Computed values

Formula; Symmetry; System; Theory; Intragrain lattice thermal conductivity along a for a grain size of 100 nm [W m⁻¹ K⁻¹]; b-axis κ_ph within one 100 nm crystallite [W m⁻¹ K⁻¹]; Lattice thermal conductivity κ_L of an individual 100 nm crystallite along the c axis [W m⁻¹ K⁻¹]
MgFe3Cr8O16; P-4m2; at 300 K; r2SCAN+U; 8.0; 8.0; 7.5
monoclinic Sn₂Mg₂AsP₃; C2, no. 5; at a temperature of 300 K; r2SCAN+rVV10; 5.7; 5.1; 5.2
triclinic Er₂Se₃O₉; P-1, no. 2; at a temperature of 600 K; DFT (r2SCAN); 1.2; 0.95; 0.96
BaGdFe2O5; Pmma; at 300 K; r2SCAN+U; 2.5; 3.5; 2.2